{"compound": "ScSe5", "space_group": "No. 63", "method": "r2SCAN+rVV10, with independent particles", "imaginary refractive index k of the film at 365 nm": 1.27, "Re(ñ) of the film at 365 nm": 1.93}
{"compound": "Si6Ta2W", "space_group": "No. 139", "method": "r2SCAN+rVV10, with independent particles", "imaginary refractive index k of the film at 365 nm": 2.28, "Re(ñ) of the film at 365 nm": 3.90}
{"compound": "chalcopyrite Sb2SiZn", "method": "r2SCAN with the gap of HSE06, with independent particles", "imaginary refractive index k of the film at 365 nm": 2.06, "Re(ñ) of the film at 365 nm": 3.96}
{"compound": "MnB4", "space_group": "P63/mmc", "method": "r2SCAN, with independent particles", "imaginary refractive index k of the film at 365 nm": 1.63, "Re(ñ) of the film at 365 nm": 3.15}
{"compound": "KO3Pa", "space_group": "No. 221", "method": "r2SCAN with the gap of HSE06, with independent particles", "imaginary refractive index k of the film at 365 nm": 0.00, "Re(ñ) of the film at 365 nm": 2.01}
{"compound": "GaAl2N3", "space_group": "Cm", "method": "r2SCAN with the gap of HSE06, with independent particles", "imaginary refractive index k of the film at 365 nm": 0.00, "Re(ñ) of the film at 365 nm": 2.18}